SrAsH [P21/m, no. 11], -1.6% (010) biaxial strain by r2SCAN => minimum optical phonon frequency ω_min at the Γ point (imaginary modes negative) 65.15 cm⁻¹
CsTl2In3Br6 [C2/m, no. 12] by HSE06 => theoretical E_g 2.53 eV
Lu3ZrAs4 [Cmmm], on the lattice of Y3ZrAs4 by r2SCAN => Debye temperature (elastic) 310.9 K
Zn2GeSiAs4 [I-4, no. 82] by HSE06 + spin-orbit coupling => 900 K thermoelectric power (TEP) without doping -222 μV K⁻¹
Nb3Pd [Pm-3n, no. 223] by r2SCAN => D_calc 9.246 g/cc, mean nearest-neighbour distance 2.662 Å, lattice parameter a 5.172 Å, average bond length from Pd to its 12 closest atoms 2.891 Å
ScTi2AlN [P4/mmm, no. 123] by r2SCAN => principal component of the electric field gradient at the scandium site -5.98 ×10²¹ V/m², Sc quadrupolar asymmetry parameter η_Q 0.00, abs(C_Q) for Sc 31.8 MHz, highest nuclear quadrupole resonance frequency of scandium 6.82 MHz, principal component of the electric field gradient at the titanium site -9.74 ×10²¹ V/m², Ti quadrupolar asymmetry parameter η_Q 0.36
InF2 [C2/c, no. 15] by r2SCAN + spin-orbit coupling => conductivity-to-relaxation-time ratio (undoped, most conductive direction, 900 K) 0.0017 ×10¹⁸ per Ω m s, σ/τ (no doping, second principal direction, T = 900 K) 0.0012 ×10¹⁸ per Ω m s, undoped electrical conductivity over relaxation time along the third principal axis at 900 K 0.0012 ×10¹⁸ per Ω m s
α-Bi2Te3, temperature: 600, bands: hse06, carriers: holes, doping: 19 by AMSET without the carriers' screening of phonons (r2SCAN's bands fitted to HSE06's, with spin-orbit coupling) => POP share of the total hole scattering rate at 600 K (pure crystal) 76 %, 1/τ_POP (holes, pure crystal, 600 K) 95.0 per ps, AMSET-predicted Seebeck coefficient α at n_h = 10¹⁹ cm⁻³ and T = 600 K 139 μV K⁻¹
fcc Cu(100) on top of cubic SiGe(110) by r2SCAN+rVV10 (remark: this method failed a lab check: work of separation) => W_sep 2.48 J/m²
V2Se3S [P-6m2, no. 187] by r2SCAN+rVV10 => (ρλ)_max (worst transport axis) 946 ×10⁻¹⁶ Ω m², transport spin polarization 35 %
RaSrHfSnO6 [F-43m] by r2SCAN shifted to the HSE06 gap => photon energy at which the direct absorption coefficient reaches 10 μm⁻¹ 6.67 eV, 589 nm absorption coefficient due to k-conserving transitions 0.00 per μm, ideal solar conversion efficiency of a 0.5 micron thick PV cell without phonon-assisted absorption 0.0 %
tetragonal Ba2HfS4(001)/tetragonal TmOI(001) junction by r2SCAN+rVV10 with HSE06 band edges (remark: 4f levels left out) => valence band offset E_v(film) − E_v(substrate) 1.76 eV, conduction band offset E_c(film) − E_c(substrate) -0.634 eV
ZnAl2SiO6 [C2/c] by r2SCAN => m_e* at 20° from [10−1] 0.50 m₀, electron effective mass along the b axis 0.55 m₀, m_e* at 20° from [101] 0.56 m₀
Sr2Ru3O8 [C2/m, no. 12], (110) face, outermost layer O, subsurface O and Sr by r2SCAN => surface energy per unit area 1.01 J/m²
TaSn3S4Se4 [P3m1, no. 156] by LDA (remark: doubtful: it includes the strain energy of another functional's geometry) => E_f -0.29 eV atom⁻¹
Cd3ZnTe4 [I-42m] by r2SCAN+rVV10 with HSE06 band edges => Fermi-level limit for hole doping measured upward from the top of the valence band -0.35 eV, n-type pinning energy below the conduction band minimum -0.10 eV
Ba4Au3Br [Cmmm, no. 65] by r2SCAN => E_f -1.06 eV atom⁻¹
four-layer hexagonal BaRuO3, 600 K by r2SCAN => lattice thermal conductivity 1.7 W/m·K, lattice contribution to thermal conductivity in the isotopically pure limit 1.7 W/m·K, lattice contribution to the thermal conductivity with 100 nm grains 1.5 W/m·K, phononic thermal diffusivity 0.59 mm²/s, isochoric heat capacity per unit volume 2.88 MJ/(m³ K), C_v-weighted anharmonic phonon linewidth as % of frequency 5.0
Nb4VMo5 [P4/mmm, no. 123] by r2SCAN => R(450 nm) 58 %, R(550 nm) 57 %, R(633 nm) 57 %, R(650 nm) 58 %
RuNi2Cu [P-6m2, no. 187] by r2SCAN => D(E) averaged from about 0.2 eV below to about 0.2 eV above E_F 1.005 states/eV per atom, average electron speed at the Fermi level 3.421 10⁵ m/s, ħω_p (directional average) 6.131 eV, basal-plane Drude plasma energy ħω_p 6.229 eV, Drude plasma energy ħω_p along the c axis 5.930 eV, ρ × λ (directional average) 6.474 10⁻¹⁶ Ω m²
Cs2RhOCl5 [Cmcm] by r2SCAN+rVV10 => pressure derivative of the band gap -26.0 meV/GPa, theoretical dE_g/d ln V 0.49 eV, theoretical dE_g^dir/d ln V 0.46 eV, d ln M/d ln V 0.08, modulus of hydrostatic compression 18.8 GPa
Nb12CrMn3 [Fm-3, no. 202], double counting: fixed, bands: r2scan, kelvin: 600 by r2SCAN+DMFT at 600 K with a fixed double counting, paramagnetic => DMFT spectral gap in the paramagnetic state 0.0 eV, ratio of the DMFT effective mass to the band mass 1.48, DMFT electronic specific heat coefficient per formula unit 67.2 mJ/(mol K²), largest PM-state long-lived site magnetic moment along one axis calculated with DMFT 1.22 μ_B, maximum instantaneous local moment along a single axis (DMFT) 2.42 μ_B
SrAl2S4 [Fddd, no. 70] by r2SCAN => high-frequency edge of the phonon DOS 530 cm⁻¹, centroid of the phonon DOS 252 cm⁻¹, Debye temperature from the mean phonon frequency 483 K, largest phonon band gap 36 cm⁻¹, vibrational zero-point energy 46.8 meV per atom, isochoric specific heat capacity (298 K) 0.559 J/g·K
Li4UO5 [I4/m, no. 87], O_i, in the growth regime where the defect forms most readily by r2SCAN with HSE06 band edges => ΔH_f (E_F = E_VBM + E_g/2) 2.37 eV
RbTlUCl6 [P-31c, no. 163] by r2SCAN+U => effective density of states in the valence band at 300 K 3.8e+20 cm⁻³, ΔE to next VB (same spin) 0.00 eV, absolute VBM↑–VBM↓ separation 1.16 eV
LaYMg [I4mm, no. 107] by r2SCAN => L* (CIELAB colour) 83, a* -2, b* coordinate in CIELAB colour space 0.00, chroma C* 2
Ca3C12BrF [P3m1] by a learned potential, on slabs that it relaxed and DFT didn't => weighted surface energy ⟨γ⟩ from the Wulff construction (slabs optimised with an ML potential, not with DFT) 0.53 J/m², surface area share of the dominant form in the equilibrium morphology (slabs relaxed by ML potential, not DFT) 77 %, flatness of the equilibrium crystal shape from slabs relaxed with a machine-learning potential rather than DFT 6.36, equilibrium morphology elongation (slabs optimised with an ML potential, not with DFT) 1, Wulff particle sphericity Ψ (surface slabs relaxed by a machine-learning force field, not DFT) 0.55
MnReRh4Al6 [I4/mmm, no. 139] by r2SCAN => E_f -0.87 eV atom⁻¹
Na2N [Immm] by r2SCAN+rVV10, harmonic => min ω_opt(Γ) (r2SCAN, < 0 if imaginary) -201 cm⁻¹, ω_max(Γ) (r2SCAN, no LO-TO splitting) 2185 cm⁻¹, lowest phonon frequency at cell-doubling wave vectors from r2SCAN (negative values denote imaginary modes) -303 cm⁻¹, frequency of the most unstable phonon mode in r2SCAN with van der Waals corrections (negative, or 0 if none is unstable) -303 cm⁻¹, highest frequency in the r²SCAN phonon dispersion 2186 cm⁻¹
Pt3Ni3Ge4 [Cm, no. 8], at a pressure of 2.5 GPa by r2SCAN => volume 14.4 A^3/atom
Na2TiSe3 [P21/m] by r2SCAN shifted to the HSE06 gap => n_∞ 2.85, ε_∞ 8.12, RI at 589 nm 3.38, birefringence Δn at long wavelengths 0.568, birefringence value (Δn) at λ = 589 nm 0.630, photon energy at which the direct absorption coefficient reaches 1 μm⁻¹ 1.50 eV
KBTiO4 [I-4, no. 82] by PBEsol (remark: doubtful: the cell is unstable against strain in DFT) => elastic stiffness constant C11 116.6 GPa, elastic stiffness constant C12 16.90 GPa, elastic stiffness constant C13 35.79 GPa, elastic stiffness constant C33 112.0 GPa